Within DFT (r2SCAN), Y6RhZn (I4/mmm) (remark: metallic, and in good metals electrons carry most of the heat) is found to have a K/μ of 1.97, a speed of sound (longitudinal) of 4.14 km s⁻¹, a sound velocity vT (shear mode) of 2.28 km s⁻¹, an average sound speed v_avg of 2.54 km s⁻¹, a Debye characteristic temperature of 250 K and a minimum lattice thermal conductivity κ_min of 0.53 W/m-K.
Within DFT (r2SCAN), copper(II) hexafluorotitanate (C2/c) is found to have a conduction-band effective mass along b of 9.9 m_0 and an electron effective mass m* along a direction tilted 12° from the reciprocal axis a* of 28 m_0.
Within DFT (r2SCAN), PdCu on a GaN (000-1) substrate is found to have an interfacial energy of 1.39 J/m².
BaRhSb (P213) was studied in r²SCAN+rVV10, where its volume-normalized absorption cross section of a small nanosphere in water (400–700 nm) equals 24 μm²/μm³ and its volume-normalized absorption cross section of a small nanosphere in water (700–1350 nm) equals 6.4 μm²/μm³.